Computed values

compound  symmetry  theory  remark  result
CoFe5O8  P2/c  r2SCAN+U  -  total spin moment 7.0 μB/formula unit
RhNi7  Fm-3m  GAM  -  magnetic moment per formula unit 5.98 μB
Mn2ZnGe2O7  P-421m  PBE+U  -  total magnetic moment per formula unit 0.00 μB
In3P2  Cmc2_1  r2SCAN+rVV10  -  total magnetic moment 0.00 μB per formula unit
BaCu2As2  I4/mmm  r2SCAN+rVV10  -  magnetic moment 0.00 μB/formula unit
HfAs2O7  P2_1  r²SCAN  -  magnetic moment 0.00 μB/formula unit
Mn2Ga2AlIn  Amm2  r²SCAN  another spin order may be lower  net moment 4.68 μB/formula unit
LiGdMgSn  F-43m  r²SCAN  -  magnetic moment 0.00 μB/formula unit
Mo3Pd3C  C2/m  revTPSS  -  magnetic moment per formula unit 0.00 μB
1T-HfSe2  P-3m1  r2SCAN+rVV10  -  net moment per formula unit 0.00 μB
Pd4Ni3  R-3m  PBE  other calculations of this phase find no net moment  total magnetic moment 3.52 μB/formula unit
CaTe2  Pa-3  HSE06  -  net magnetic moment 0.00 μB per formula unit
LiAgF2  C2/m  r²SCAN  -  total spin moment per formula unit 0.00 μB
InTaS3  Pnma  r2SCAN+rVV10  -  net moment 0.00 μB/formula unit
Cs3CePu2Te6  C2/m  r2SCAN+rVV10  -  total spin moment 11.00 μB per formula unit
ScSbO3  P6_3mc  r2SCAN+D4  -  total spin moment 0.00 μB/formula unit
TaNbO4F2  P1  r²SCAN  -  magnetic moment 0.00 μB/formula unit
Cs2CdCl4  Cmcm  PBE  -  net magnetic moment per f.u. 0.00 Bohr magnetons
Cs2Sn2O3  I2_13  PBE  -  magnetic moment 0.00 μB/formula unit
Sr12Co6Si11O39(CO3)  P1  r2SCAN+U  -  magnetic moment per formula unit 0.00 μB
NaIrF6  R-3  LDA+U  other calculations of this phase find no net moment  total spin moment 2.0 μB/formula unit
LiNbCoIn  F-43m  r²SCAN  -  net moment 0.00 μB/formula unit
Cs5PaF9  Cmc2_1  r²SCAN  -  total magnetic moment 1.00 μB per formula unit
Fe2Ni3Al3  Amm2  r²SCAN  another spin order may be lower  magnetic moment per formula unit 6.03 μB
CoNiCu3  I4mm  LDA  -  total magnetic moment 0.00 μB per formula unit
VIr  Pm-3m  MS1  -  magnetic moment 1.68 μB/formula unit
CoRh3O8  R-3m  HSE06+D3(BJ)  another spin order may be lower  net moment per formula unit 4.00 μB
YAg2SnTe4  R-3m  r²SCAN  -  total spin moment per formula unit 0.00 μB
Hf9Ge5Te7  P3m1  r2SCAN+rVV10  -  magnetic moment 0.00 μB/formula unit
La5Cu4P4O4Cl2  I4/mmm  r²SCAN  -  total magnetic moment per formula unit 0.00 μB
CsSiN2H  Cm  r2SCAN+rVV10  -  total magnetic moment 0.00 μB per formula unit
HfZrV2S8  P1  mBJ  another spin order may be lower  net moment 2.00 μB/formula unit